First-principles data

Calculations on Sr4LaY3Te8 in R-3m with r2SCAN+rVV10 yield a formation energy of -1.80 eV per atom. Calculations on BaFe10NiO19Tc in P6_3mc, No. 186 with r2SCAN meta-GGA yield a formation energy of -1.77 eV per atom. With r2SCAN+rVV10, we obtain for gallium selenide (Ga2Se3) in P2_1/c, No. 14 a formation energy of -0.66 eV per atom. Experimentally, Ga2Se3 (phase not stated) has a formation enthalpy of -406 kJ/mol. Calculations on Mg4NbO5 in I4/m with r2SCAN meta-GGA yield a formation energy of -2.45 eV per atom.